First-principles data

Crystal, Space group, Case, Method, Result
Bi2K4O5, No. 2, gap: HSE06, the Bethe-Salpeter equation (on r2SCAN's bands), BSE binding energy of the lowest singlet exciton 1.117 eV; energy of the first bright exciton relative to the lowest singlet exciton 20 meV; energy difference ΔE between the first non-dark singlet state and the lowest singlet state 20 meV; total oscillator strength density of the lowest-lying bright exciton 0.26 per nm³; oscillator strength of the first bright exciton along its strongest polarization direction 0.8 per nm³; singlet–triplet exchange splitting of the lowest exciton 435.0 meV
Ge2PdRb6S8, No. 12, -, the Bethe-Salpeter equation (on r2SCAN's bands), BSE binding energy of the lowest singlet exciton 1.386 eV; energy difference ΔE between the first non-dark singlet state and the lowest singlet state 835 meV; singlet–triplet exchange splitting of the lowest exciton 404.8 meV
β-thulium disilicate, -, -, the Bethe-Salpeter equation (on r2SCAN's bands), BSE binding energy of the lowest singlet exciton 0.679 eV; singlet–triplet exchange splitting of the lowest exciton 66.8 meV; energy difference ΔE between the first non-dark singlet state and the lowest singlet state 0.000 meV